Q: What does DFT-r2SCAN give for β-CuCNS [R3m]?
A: The cell volume (hexagonal axes, Z = 3) is 203.4 Å³.

Task: estimate the rVV10 result for LuScS2BrCl [Pmm2].
Answer: volume of the unit cell (Z = 1) 153.9 Å³

Task: estimate the r2SCAN+rVV10 result for Cd2BeTe3 [P42/mnm].
Answer: unit cell volume (Z = 4) 754.1 Å³ and volume per atom 31.42 Å³

Task: estimate the DFT-PBE result for ZnMgFeH6 [F-43m].
Answer: unit-cell volume (36 atoms) 253.5 Å³

Task: estimate the DFT-r2SCAN result for FeIr3Zn2 [Cmmm].
Answer: unit cell volume 323.5 Å³, number of atoms in the cell 24 and volume per atom 13.48 Å³

Q: What does PET-OMat-S (machine-learned potential) give for Hf2CN4 [P-3m1]?
A: The cell volume V (7 atoms) is 86.79 Å³ and the volume per atom is 12.40 Å³.

Q: What does DFT-r2SCAN give for NbAg [P4/nmm]?
A: The unit-cell volume (4 atoms) is 70.35 Å³.

Task: estimate the PET-OMat-S (machine-learned potential) result for beta-NiMn.
Answer: unit cell volume (2 atoms) 24.71 Å³